DFT results

compound & space group & system & method & result \\
\hline
Ag2 S2 Sn1 Te2 Zn1 & Ama2 & - & MACE-MPA-0 (machine-learned potential) & mean atomic volume 28.3 A^3/atom \\
Na2 O7 Sb4 & C2/c & calculated at 300 K & DFT-r2SCAN & a-axis phonon thermal conductivity κ_ph 1.1 W/m·K; lattice thermal conductivity along the b axis 1.3 W/m·K; κ_L along c 1.9 W/m·K \\